DFT results

Mn3Ti on a-ZrO2 was studied in r2SCAN with HSE06 band edges (remark: a learned potential made the glass; doubtful), where its Schottky barrier to the valence band equals 3.94 eV.

Within HSE06, N on O's site in α-Ga2O3 (space group R-3c) is found to have a charge-state transition level (0/−1) referenced to the VBM of 2.21 eV and a charge-state transition level (0/−1) under the CBM of 2.41 eV. When Ga2O3 (β, C2/m) is measured, the defect level above the valence band is 0.165 eV (film, for N, acceptor).

NbWGe (space group P4/nmm) was studied in r2SCAN, where its V/N equals 16.5 A^3/atom.

Within r2SCAN, Sc4Co3Pt (space group Pmmm) is found to have a plasma frequency of 4.68 eV, an RMS Fermi velocity of 6.32 ×10⁵ m/s, a ρ0λ product of 14.8 ×10⁻¹⁶ Ω m², an ωp,min of 4.30 eV, a highest plasma frequency ωp in any direction of 5.16 eV and a resistivity–mean free path product along the best axis of 12.3 ×10⁻¹⁶ Ω m².

Within r2SCAN, Ti3VN4 (space group Pm-3m) is found to have a formation energy per atom of -1.79 eV atom⁻¹.

Mo3Co3Ni2 (space group Pmm2) was studied in r2SCAN (remark: doubtful), where its V/N equals 12.6 A^3/atom.

Within SevenNet-0 (machine-learned potential), V6MoRu (space group P4/mmm) is found to have a formation energy per atom of -0.22 eV atom⁻¹.

Within r2SCAN+U and HSE06, Sr2AlVO5 (space group Ima2) (remark: signs depend on the cell's orientation) is found to have a piezoelectric modulus e15 of -0.40 C/m2, a piezoelectric modulus e24 of -0.18 C/m2, a piezoelectric modulus e31 of -0.53 C/m2, a piezoelectric modulus e32 of -0.31 C/m2 and a piezoelectric modulus e33 of 0.20 C/m2.